Computed values

CaMgPtGa2 (space group Imm2, orthorhombic); r2SCAN; width of hyperbolic range 0.00 eV; mean interband ε2 from 800 to 2500 nm 27
VCrIrSi (space group F-43m, cubic), (110) face, film 8.2 angstroms in thickness; PBEsol; density of states within about 0.2 eV of the Fermi level 0.769 states/eV per atom; spin polarisation near the Fermi level -35.31 %; largest spin moment on one atom 2.086 μB
Sc4CTe2S (space group P2/m, monoclinic); r2SCAN; states at Fermi level with spin-orbit coupling 0.39 per eV per atom
Ca3Hg2In (space group P4/mmm, tetragonal); r2SCAN; volume 27.1 Å³/atom
La8Ge5S (space group I-4, tetragonal); r2SCAN; volume 28.8 Å³/atom
Mn2Pt9As (space group P4/mmm, tetragonal); r2SCAN with spin–orbit coupling; spin magnetisation 0.64 T
K2AgZnBr5 (space group Cmc21, orthorhombic); r2SCAN+rVV10; electrons per atom (filled shells, K 3p) 6.0; band centre from the valence band top (filled shells, K 3p) -12.66 eV; electrons per atom (filled shells, Ag 4d) 9.9; band centre from the valence band top (filled shells, Ag 4d) -1.96 eV; electrons per atom (filled shells, Zn 3d) 10; band centre from the valence band top (filled shells, Zn 3d) -6.69 eV
MoNi14Ge (space group P4/mmm); PBEsol; density of states within about 0.4 eV of the Fermi level 1.435 states/eV per atom; largest spin moment on one atom 0.559 μB